Calculated properties

r²SCAN+rVV10 run on monoclinic CaGe5P6Se17S (#7) finished: unit-cell volume (Z = 2) = 1498 Å³
DFT-r2SCAN run on cubic trimanganese silicide (#223) (remark: doubtful: the run may have ended in a false, metastable or unconverged electronic or spin state) finished: volume of the conventional unit cell (Z = 2) = 90.68 Å³, volume per atom = 11.34 Å³
r²SCAN+SOC run on tetragonal Pt4Ta (#87) finished: conventional cell volume (10 atoms) = 155.5 Å³
r²SCAN+U run on hexagonal rubidium iron tetrafluoride (#187) finished: cell volume V = 149.3 Å³, number of atoms in the cell = 6
PET-OMat-S (machine-learned potential) run on hexagonal YBaSiH (#187) finished: cell volume = 100.9 Å³, number of atoms in the cell = 4
r²SCAN+rVV10 run on orthorhombic Ti2CaSrO6 (#63) finished: unit-cell volume = 458.8 Å³, number of atoms in the cell = 40
DFT-r2SCAN run on CuPt-ordered Ga2AsP finished: volume of the conventional unit cell (hexagonal axes) = 257.6 Å³, number of atoms in the cell = 12, volume per atom = 21.47 Å³
DFT-r2SCAN run on cubic Sc2Ni2O7 (#227) finished: volume of the conventional unit cell (88 atoms) = 843.9 Å³
DFT-r2SCAN run on cubic AlMo3C3 (#221) finished: cell volume V (7 atoms) = 77.07 Å³
PET-OMAD-S (machine-learned potential) run on trigonal Cu2AuI3 (#156) finished: unit-cell volume (Z = 2) = 339.4 Å³
PET-MAD-S 1.6 (machine-learned potential) run on Al4Sn2TeS (I-4) finished: volume of the unit cell = 437.2 Å³, number of atoms in the cell = 16
SevenNet-l3i5 (machine-learned potential) run on rock-salt GeSe (Fm-3m) finished: unit-cell volume (Z = 4) = 183.7 Å³
DFT-HSE06 run on BaCaRuGaO6 (F-43m) (remark: not the ground state) finished: unit cell volume (40 atoms) = 479.1 Å³, volume per atom = 11.98 Å³
MACE-MPA-0 (machine-learned potential) run on GeSi2C2Sn (I-4m2) (remark: doubtful: it relaxed to a cell whose proportions differ from the given one's by over 8%) finished: volume of the unit cell = 189.2 Å³, number of atoms in the cell = 12, volume per atom = 15.76 Å³
SevenNet-0 (machine-learned potential) run on orthorhombic Ni3Fe2Mn5 (#65) finished: volume of the conventional unit cell = 238.9 Å³, number of formula units Z = 2, volume per atom = 11.95 Å³
DFT-r2SCAN run on orthorhombic IrY3 (#63) finished: unit-cell volume (Z = 4) = 435.1 Å³
PBEsol+D3(BJ) run on SrMg2SbBi (P3m1) finished: volume of the unit cell = 145.4 Å³, number of atoms in the cell = 5, volume per atom = 29.08 Å³
DFT-r2SCAN run on cubic Ni4PtZr (#216) finished: unit cell volume = 304.1 Å³, number of atoms in the cell = 24
DFT-r2SCAN run on tetragonal HgBaAsH (#129) finished: conventional cell volume (8 atoms) = 184.9 Å³
r²SCAN+rVV10 run on Sc2Pd5Bi3 (P3m1) finished: volume of the unit cell = 1644 Å³, number of formula units Z = 8
MS2 run on trigonal Pd2TiO6 (#162) finished: unit-cell volume (Z = 1) = 93.26 Å³, volume per atom = 10.36 Å³
r²SCAN+rVV10 run on hexagonal CdRbSb (#194) finished: volume of the unit cell (Z = 2) = 218.0 Å³
DFT-PBEsol run on orthorhombic CrZr2N3 (#71) finished: volume of the unit cell = 130.2 Å³, number of formula units Z = 2
r²SCAN+rVV10 run on tetragonal InBP2 (#115) finished: unit-cell volume (4 atoms) = 70.77 Å³, volume per atom = 17.69 Å³